Calculated properties

crystal	space group	case	functional	remark	result	measured
CoAlF5 (cobalt aluminum fluoride)	C2/m	-	r2SCAN+U shifted to the HSE06 gap	-	direct optical absorption onset E_onset at 1 μm⁻¹ 6.28 eV; theoretical absorption edge offset above Eg 1.11 eV; direct optical absorption onset E_onset at 10 μm⁻¹ 7.77 eV; absorption coefficient at 589 nm from direct transitions 0.00 per μm; ideal solar cell efficiency η (thickness L = 0.5 μm, direct absorption) 0.0 %	-
mullite-type PrMn2O5	-	-	r2SCAN+U	4f levels left out	ΔE_hull 0.0 meV per atom; calculated density 5.81 g/cm³; net magnetic moment excluding 4f moments 0.00 μB per formula unit	density = 5.9 g/cm³ (X-ray)
YBiTeO6	P-31c	holes	HSE06 + SOC	-	maximum PF/τ at 600 K 19 ×10¹⁰ W/(m K² s); maximum PF/τ at 900 K 29 ×10¹⁰ W/(m K² s)	-
I4/mcm Ta2Si(101) on Ama2 Sr2SnS4(010)	-	-	r2SCAN+rVV10	this method failed a lab check: work of separation	ideal work of separation 1.77 J/m^2	-